First-principles data

compound & symmetry & functional & result \\
\hline
Sr3Ca4Au4 & Immm & DFT-r2SCAN & Sr 4d PDOS at EF (states/eV/Sr atom) 0.78; Ca 3d PDOS at EF (states/eV/Ca atom) 0.56; Au 5d PDOS at EF (states/eV/Au atom) 0.037 \\
Pbam Bi2Al4O9(010) on Cmc21 Sr2Nb2O7(010) & - & r2SCAN+rVV10 with HSE06 band edges & valence band offset of Bi2Al4O9 with respect to Sr2Nb2O7 -0.0294 eV; conduction band offset of Bi2Al4O9 with respect to Sr2Nb2O7 -0.222 eV \\
GeS2F12 & #58 & r2SCAN+rVV10 & absolute value of the nuclear quadrupole coupling constant of sulfur 36.7 MHz; maximum sulfur nuclear quadrupole resonance (NQR) frequency 18.4 MHz \\
IrCo2 & #8 & r2SCAN+rVV10 & magnetic moment per atom 1.44 Bohr magnetons per atom \\